{"formula": "silver nickel fluoride (AgNiF3)", "sg": "Cmcm", "case": "(001) facet, AgF-terminated, with F beneath, from the bulk band edges", "xc": "DFT-HSE06", "surface ionization energy [eV]": 7.27}
{"formula": "ZnAs2O4", "sg": "P21/c", "case": "(001) surface, ending in O over As2O, from the bulk band edges", "xc": "DFT-HSE06", "surface ionization energy [eV]": 6.65}
{"formula": "CdZnS2", "sg": "Pmc21", "case": "(010) surface, ending in CdS over Zn, from the bulk band edges", "xc": "DFT-HSE06", "surface ionization energy [eV]": 6.54}
{"formula": "gadolinium copper oxide (GdCu2O4)", "sg": "C2/c", "case": "(111) facet, O-terminated, with O and GdO beneath, from the bulk band edges", "xc": "DFT-r2SCAN", "surface ionization energy [eV]": 5.25}